- Ni3Pd3Se8 (space group R-3m, #166): r2SCAN meta-GGA saturation magnetic polarisation Js 0.019 T, spin polarisation at the Fermi level 23 %
- ordered AlAs0.75Sb0.25 (space group R3m, #160): DFT (PBEsol) (remark: doubtful) static relative permittivity 12